Compound	Space group	Method	Remark	Net magnetic moment [μB/formula unit]
InFe2MoN	P4/mmm	DFT-PBEsol	another spin order may be lower	3.81
monoclinic FeNbO4	P2/c	r²SCAN+U	-	0.00
BaNiO2	Pmmm	r²SCAN+U	-	0.00
CdAgRbTe2	Pnma	HSE06+D3	-	0.00
ferric oxychloride	Pmmn	r²SCAN0	in its own antiferromagnetic order	0.00
Cs2CrI4	Cmce	r²SCAN+rVV10	the magnetic order is undecided	4.00
TiLi11P5	Cm	DFT-PBEsol	-	0.00
Ho5TeS4	R-3m	r²SCAN+rVV10	4f moments left out	0.00
RbK2OsO4	I-4m2	DFT-HSE06	other calculations of this phase find no net moment	1.00
Mn3HgSe3Te	P3m1	DFT-HSE06	not the ground state	15.00
Sn6InCd6Ag14GdTe14Se14	P1	r²SCAN+rVV10	the magnetic order is undecided	7.00
CrV12	R-3m	DFT-r2SCAN	-	0.3
ullmannite-type IrBiSe	-	DFT-r2SCAN	-	0.00
BeICl	I212121	r²SCAN+rVV10	-	0.00
In7AgBa2	P-4m2	r²SCAN+rVV10	-	0.00
Co2Ru3	P-3m1	DFT-PBEsol	another spin order may be lower	2.31
HfMoP	P-62m	DFT-r2SCAN	-	0.00
Mg2SiO4	Pmma	DFT-r2SCAN	-	0.00
TaMnBa2O6	I4/mmm	DFT-PBE	-	0.00
RuCrBaH7	P42/mmc	DFT-r2SCAN	-	3.0
nitrosyl hexafluorophosphate	P1	HSE06+D3	-	0.00
Ag2MnGeSe4	I-42m	DFT-HSE06	another spin order may be lower	5.00
Bi2TeSe5	Pm	r²SCAN+rVV10	-	0.00
OsPt3Sb3As3Te2	P21	r²SCAN+rVV10	-	0.00
MnInO5As	P-1	r²SCAN+U+rVV10	-	0.00
Si3PCl	C2/m	r²SCAN+rVV10	-	0.00
gallium(III) nitride	P6cc	DFT-HSE06	-	0.00
MoVTe4	P-6m2	SCAN	-	1.01
KMoC2O6	R-3	DFT-r2SCAN	-	0.00
Pb2Sc2Ca4CO	P4/mmm	DFT-r2SCAN	-	0.00
Pb3CoMn2	Cmmm	WC	-	6.07
Sr2PtI2	P-3m1	r²SCAN+rVV10	-	0.00